r2SCAN+rVV10 predicts that Ti2Se5 (space group P-1) has a conventional cell volume of 309.4 Å³ and a number of formula units Z of 2.

r²SCAN predicts that trigonal Ga3In3N5As (space group P3m1, trigonal) has a volume of the conventional unit cell of 181.5 Å³ and a number of formula units Z of 1.

r2SCAN+U predicts that SrMn2UO6 (space group Fm-3m) has a unit cell volume of 656.0 Å³ and a number of formula units Z of 4.

LDA gives cubic double perovskite MoCaBa2O6 a conventional cell volume (Z = 4) of 565.5 Å³.